formula	symmetry	theory	result
trigonal O6 Sn1 V2	P-31m	PBEsol+DMFT at 600 K, paramagnetic	mass enhancement by DMFT 2.30; electronic heat capacity coefficient γ by DMFT, per formula unit 55.7 mJ/(mol K²); largest instantaneous local moment along one axis by DMFT 1.56 μB; paramagnet's largest lasting local moment along one axis by DMFT 0.71 μB; paramagnet's gap by DMFT 0.0 eV
tetragonal Al1 N2 Ti1	P4/mmm	PBEsol+DMFT at 600 K, paramagnetic	mass enhancement by DMFT 1.26; electronic heat capacity coefficient γ by DMFT, per formula unit 3.1 mJ/(mol K²); instantaneous local moment by DMFT 1.43 μB; lasting local moment by DMFT 0.12 μB; paramagnet's gap by DMFT 0.0 eV